DFT results

[r2SCAN] YIrSi2 (Cmcm, #63): DOS at the Fermi level = 0.40 per eV per atom
[r2SCAN] K3AgCd2F9 (P-3m1): DOS at the Fermi level = 0.18 per eV per atom
[r2SCAN] V3MnGa (C2/m, #12): DOS at the Fermi level = 0.39 per eV per atom
[r2SCAN] perovskite-type CeRh3B: DOS at the Fermi level = 0.81 per eV per atom
[r2SCAN] Li4AlIrO6 (C2, #5): DOS at the Fermi level = 0.11 per eV per atom
[r²SCAN+rVV10] PtTe2 (P-3m1): DOS at the Fermi level = 0.40 per eV per atom
[r2SCAN] Sc2Pd2Sn (R-3m, #166): DOS at the Fermi level = 0.19 per eV per atom
[r2SCAN] CaCu4As2 (P42/mnm): DOS at the Fermi level = 0.19 per eV per atom
[r2SCAN] ZrTi2S (Pnma, #62): DOS at the Fermi level = 0.52 per eV per atom
[r²SCAN+rVV10] K4MnSc3Te8 (R-3m, #166): DOS at the Fermi level = 0.20 per eV per atom
[r2SCAN] VAgZn2 (P4/mmm, #123): DOS at the Fermi level = 0.32 per eV per atom
[r2SCAN] Ti11Co4Pt9 (P2/m): DOS at the Fermi level = 0.59 per eV per atom
[r2SCAN] Sr2CaMg9 (R-3m, #166): DOS at the Fermi level = 0.66 per eV per atom
[r2SCAN] Ag6Al (R-3, #148): DOS at the Fermi level = 0.27 per eV per atom
[r2SCAN] Mg2TaPd8 (C2/m): DOS at the Fermi level = 0.51 per eV per atom
[r²SCAN+rVV10] La6As2Se3S (C2/m): DOS at the Fermi level = 0.41 per eV per atom